Simulation summary

According to PBE+U, Na2BaV2O7 (Cmcm) has a magnetic moment of 0.00 μB per formula unit.

At the r²SCAN+rVV10 level, Be5Se2Te3 (I-4m2) shows a total spin moment of 0.00 μB/formula unit.

At the LAK level, orthopyroxene manganese metagermanate (remark: in its own antiferromagnetic order) shows a net moment per formula unit of 0.00 μB.

According to GAM, Co4Cu (I4/m) has a total spin moment per formula unit of 7.12 μB.

According to DFT-PBEsol, Nb4O5 (I4/m) has a magnetic moment of 0.00 μB/formula unit.

According to r²SCAN+rVV10, AuO2Tl (R-3m) has a total magnetic moment of 0.00 μB per formula unit.

At the DFT-r2SCAN level, Ba2GeO6Zr (Fm-3m) shows a total spin moment of 0.00 μB/formula unit.

At the r²SCAN+rVV10 level, Ta8Zn (I4/mmm) shows a total spin moment of 0.00 μB per formula unit.